* SrAl4 [I4/mmm, #139], on the lattice of SrGa4: DFT (PBE) density of states within about 0.2 eV of the Fermi energy 0.258 states/eV per atom